Simulation summary

Compound & Space group & Method & Result \\
\hline
Cr6US8 & R-3 & r2SCAN meta-GGA & mean Bader basin volume (Cr) 10.7 Å³; mean Bader basin volume (U) 22.3 Å³; mean Bader basin volume (S) 23.3 Å³ \\
tetragonal NOClF$_4$ & I4cm & r2SCAN+rVV10 & mean Bader basin volume (N) 9.4 Å³; mean Bader basin volume (Cl) 14.4 Å³; mean Bader basin volume (O) 12.1 Å³; mean Bader basin volume (F) 14.5 Å³ \\
monoclinic Bi$_2$Cu$_3$O$_8$ & P2$_1$/c & r2SCAN+U & mean Bader basin volume (Bi) 16.1 Å³; mean Bader basin volume (Cu) 9.4 Å³; mean Bader basin volume (O) 12.8 Å³ \\
MoFe4Al3 & P4/mmm & r2SCAN meta-GGA & mean Bader basin volume (Mo) 15.8 Å³; mean Bader basin volume (Fe) 16.0 Å³; mean Bader basin volume (Al) 7.6 Å³ \\
FeAl2O4 & Imma & r2SCAN+U & mean Bader basin volume (Fe) 8.5 Å³; mean Bader basin volume (Al) 3.5 Å³; mean Bader basin volume (O) 13.0 Å³ \\
trigonal CaScCu$_2$Si$_2$ & P$\bar{3}$m1 & r2SCAN meta-GGA & mean Bader basin volume (Ca) 14.2 Å³; mean Bader basin volume (Sc) 10.4 Å³; mean Bader basin volume (Cu) 17.2 Å³; mean Bader basin volume (Si) 23.3 Å³ \\
tetragonal CrMnAs & P4/nmm & r2SCAN meta-GGA & mean Bader basin volume (Cr) 12.2 Å³; mean Bader basin volume (Mn) 13.2 Å³; mean Bader basin volume (As) 23.0 Å³ \\
orthorhombic TiNb$_{14}$Mo & Cmmm & r2SCAN meta-GGA & mean Bader basin volume (Ti) 11.8 Å³; mean Bader basin volume (Nb) 18.0 Å³; mean Bader basin volume (Mo) 20.1 Å³ \\
LaPuPd2As2O2 & P4mm & r2SCAN meta-GGA & mean Bader basin volume (La) 19.4 Å³; mean Bader basin volume (Pu) 19.0 Å³; mean Bader basin volume (Pd) 18.1 Å³; mean Bader basin volume (As) 21.6 Å³; mean Bader basin volume (O) 12.8 Å³ \\
tetragonal Fe$_2$MnAl & I4mm & r2SCAN meta-GGA & mean Bader basin volume (Fe) 14.1 Å³; mean Bader basin volume (Mn) 13.5 Å³; mean Bader basin volume (Al) 8.9 Å³ \\
triclinic GaSe$_2$ & P$\bar{1}$ & r2SCAN+rVV10 & mean Bader basin volume (Ga) 14.1 Å³; mean Bader basin volume (Se) 31.3 Å³ \\
monoclinic Li$_2$ScPuTe$_4$ & P2/m & r2SCAN+rVV10 & mean Bader basin volume (Li) 4.3 Å³; mean Bader basin volume (Sc) 12.1 Å³; mean Bader basin volume (Pu) 22.5 Å³; mean Bader basin volume (Te) 44.7 Å³ \\
triclinic Mn$_9$(PO$_4$)$_8$ & P$\bar{1}$ & r2SCAN+U & mean Bader basin volume (Mn) 9.8 Å³; mean Bader basin volume (P) 2.8 Å³; mean Bader basin volume (O) 15.7 Å³ \\
monoclinic Ba$_2$Pd$_6$Sb & C2/m & r2SCAN meta-GGA & mean Bader basin volume (Ba) 23.7 Å³; mean Bader basin volume (Pd) 20.4 Å³; mean Bader basin volume (Sb) 22.3 Å³ \\
cubic Cu$_3$SbS$_4$ & P$\bar{4}$3m & r2SCAN meta-GGA & mean Bader basin volume (Cu) 13.6 Å³; mean Bader basin volume (Sb) 20.6 Å³; mean Bader basin volume (S) 23.4 Å³ \\
monoclinic BaCuNpSe$_4$ & P2$_1$/m & r2SCAN+rVV10 & mean Bader basin volume (Ba) 26.4 Å³; mean Bader basin volume (Cu) 13.4 Å³; mean Bader basin volume (Np) 20.3 Å³; mean Bader basin volume (Se) 29.2 Å³ \\
trigonal WSeS & P$\bar{3}$m1 & r2SCAN+rVV10 & mean Bader basin volume (W) 13.4 Å³; mean Bader basin volume (Se) 23.2 Å³; mean Bader basin volume (S) 21.5 Å³ \\
monoclinic Eu$_3$ReO$_6$ & P2$_1$/c & r2SCAN meta-GGA & mean Bader basin volume (Eu) 16.5 Å³; mean Bader basin volume (Re) 10.6 Å³; mean Bader basin volume (O) 13.3 Å³ \\
ScHfRu2 & P4/mmm & r2SCAN meta-GGA & mean Bader basin volume (Sc) 9.8 Å³; mean Bader basin volume (Hf) 13.2 Å³; mean Bader basin volume (Ru) 21.6 Å³ \\
hexagonal Rh$_2$Te & P$\bar{6}$2m & r2SCAN meta-GGA & mean Bader basin volume (Rh) 16.2 Å³; mean Bader basin volume (Te) 17.6 Å³ \\
cubic Ca$_6$Al$_2$NF & Fm$\bar{3}$m & r2SCAN meta-GGA & mean Bader basin volume (Ca) 15.5 Å³; mean Bader basin volume (Al) 54.4 Å³; mean Bader basin volume (N) 18.7 Å³; mean Bader basin volume (F) 15.1 Å³ \\
orthorhombic C$_2$H$_2$K$_2$N$_8$O$_5$ & Pnna & r2SCAN+rVV10 & mean Bader basin volume (K) 19.8 Å³; mean Bader basin volume (C) 5.1 Å³; mean Bader basin volume (O) 15.9 Å³; mean Bader basin volume (N) 11.4 Å³; mean Bader basin volume (H) 2.0 Å³ \\
tetragonal VRhAl$_5$ & P4/mmm & r2SCAN meta-GGA & mean Bader basin volume (V) 13.6 Å³; mean Bader basin volume (Rh) 34.0 Å³; mean Bader basin volume (Al) 12.4 Å³ \\
CsScO2 & I-42d & r2SCAN meta-GGA & mean Bader basin volume (Cs) 33.9 Å³; mean Bader basin volume (Sc) 10.0 Å³; mean Bader basin volume (O) 19.5 Å³ \\
orthorhombic VNiPd & Pmmn & r2SCAN meta-GGA & mean Bader basin volume (V) 9.8 Å³; mean Bader basin volume (Ni) 12.3 Å³; mean Bader basin volume (Pd) 16.3 Å³ \\
monoclinic TaOBrCl$_2$ & C2/m & r2SCAN+rVV10 & mean Bader basin volume (Ta) 10.6 Å³; mean Bader basin volume (O) 14.4 Å³; mean Bader basin volume (Br) 35.8 Å³; mean Bader basin volume (Cl) 29.0 Å³ \\
rhombohedral Sb$_3$AsTe$_3$ & R$\bar{3}$m & r2SCAN+rVV10 & mean Bader basin volume (Sb) 26.9 Å³; mean Bader basin volume (As) 25.8 Å³; mean Bader basin volume (Te) 35.8 Å³ \\
C8H6Cl2CuN2 & C2/m & r2SCAN+rVV10 & mean Bader basin volume (Cu) 11.0 Å³; mean Bader basin volume (C) 9.6 Å³; mean Bader basin volume (N) 12.0 Å³; mean Bader basin volume (H) 5.3 Å³; mean Bader basin volume (Cl) 29.8 Å³ \\
V3Ni20B6 & Fm-3m & r2SCAN meta-GGA & mean Bader basin volume (V) 9.4 Å³; mean Bader basin volume (Ni) 10.4 Å³; mean Bader basin volume (B) 7.1 Å³ \\
monoclinic RaTaF$_7$ & P2$_1$/m & r2SCAN meta-GGA & mean Bader basin volume (Ra) 27.3 Å³; mean Bader basin volume (Ta) 8.6 Å³; mean Bader basin volume (F) 14.5 Å³ \\
monoclinic La$_2$RhGa$_2$ & C2/m & r2SCAN meta-GGA & mean Bader basin volume (La) 24.7 Å³; mean Bader basin volume (Rh) 23.1 Å³; mean Bader basin volume (Ga) 22.4 Å³ \\
Hf4CuP & P4/mcc & r2SCAN meta-GGA & mean Bader basin volume (Hf) 17.8 Å³; mean Bader basin volume (Cu) 18.0 Å³; mean Bader basin volume (P) 19.3 Å³ \\